formula	space group	theory	effective density of states for holes at T = 300 K [per cm³]	spacing between the uppermost valence band and the next one of like spin [eV]	energy offset to the valence-band maximum of the other spin channel [eV]
CsPuGeS4	P-1	r²SCAN+rVV10	8e+20	0.02	1.02
Rb2HgPuCl6	P-1	r²SCAN+rVV10	5.2e+19	0.67	0.13
orthorhombic KGdF4	-	DFT-r2SCAN	1.5e+21	0.00	0.07
NaTl2MoF6	Fm-3m	r²SCAN+U	2.1e+21	0.00	1.80